CsCu₃O₂ [P-3m1, no. 164] by HSE06 hybrid DFT => net moment 0.00 μB/atom
Ge3Si [Pmna] by r2SCAN meta-GGA => net moment 0.00 μB/atom
AlMn₃Sc₂ [C2, no. 5] by r2SCAN meta-GGA => net moment 0.00 μB/atom
SrMoF6 [I4/m], +1% uniaxial strain along [110] by vdW-DF-C09 => net moment 0.25 μB/atom
AlMg₂Mn₃S₈ [C2/m, no. 12] by r2SCAN meta-GGA => net moment 0.27 μB/atom
MgCo6GaC2 [Fm-3m], spins ferromagnetic by WC => net moment 0.07 μB/atom
Co₃IrSi₂ [Pmc2₁, no. 26] by DFT (PBEsol) => net moment 0.16 μB/atom
SrPdIn [Pnma] by DFT (PBEsol) => net moment 0.00 μB/atom
perovskite CaO₃Rh by r2SCAN meta-GGA => net moment 0.20 μB/atom
CuGeSbTeSe2 [R3m] by HSE06 hybrid DFT => net moment 0.00 μB/atom
AsCsPPa [R-3m, no. 166] by r2SCAN meta-GGA => net moment 0.00 μB/atom
LiNa₃O₅Tc [P-1, no. 2] by r2SCAN meta-GGA => net moment 0.00 μB/atom
rhombohedral titanium(III) fluoride by rVV10 => net moment 0.25 μB/atom
Cu₂Hg₃S₄ [P2₁/c, no. 14] by r2SCAN meta-GGA => net moment 0.00 μB/atom
Nb2CrFe [P4/mmm] by r2SCAN meta-GGA => net moment 0.30 μB/atom
Co2NiGa [P4/mmm] by HSE06 hybrid DFT => net moment 1.04 μB/atom
Cs₂I₅OU [I4mm, no. 107] by r²SCAN+U => net moment 0.00 μB/atom
BiSi3Te6 [C2/m] by r²SCAN+rVV10 => net moment 0.00 μB/atom
F₅MgV [C2/c, no. 15] by r²SCAN+U => net moment 0.00 μB/atom
brannerite (O₆Ti₂U) by r2SCAN meta-GGA => net moment 0.22 μB/atom
La₂LiO₆Ru [P2₁/c, no. 14] by r2SCAN meta-GGA => net moment 0.00 μB/atom
WC-type chromium monocarbide [P-6m2, no. 187] by r2SCAN meta-GGA => net moment 0.00 μB/atom
ClCoMoO₄ [P4/nmm, no. 129] by r²SCAN+U+rVV10 => net moment 0.00 μB/atom
PdRhSb₂Sr [P4/nmm, no. 129] by r2SCAN meta-GGA => net moment 0.00 μB/atom